First-principles data

At the r2SCAN+U level, YBi2NiO6 (R3) shows an effective hole mass parallel to the ab plane of 8.6 m₀ and a c-axis hole mass m_h,c of 19 m₀.

According to r²SCAN, tetragonal NbTiHf4Mg2N8 (I4/mmm) has a density ρ of 9.67 g cm⁻³, a formation energy with respect to competing phases of 48 meV/atom, a cohesive energy of 6.60 eV per atom and a total density of states (TDOS) at E_F of 0.22 per eV per atom.

According to r²SCAN, orthorhombic Ni2CaSi (Pmmn) has a magnitude of e²qQ/h at the Ni site of 20.9 MHz, a highest Ni NQR frequency of 10.7 MHz, a principal EFG component V_zz at the Si site of 4.54 ×10²¹ V/m² and an EFG asymmetry parameter η at the Si site of 0.25.

At the r²SCAN level, Dy3Co2Ge4 (C2/m) (remark: metallic, and in good metals electrons carry most of the heat) shows a bulk/shear modulus ratio of 1.64, a longitudinal wave velocity of 4.52 km s⁻¹, a transverse speed of sound of 2.62 km s⁻¹, a Debye velocity of 2.91 km s⁻¹, a Debye temperature θ_D of 327 K and a theoretical minimum κ_L of 0.77 W/(m K).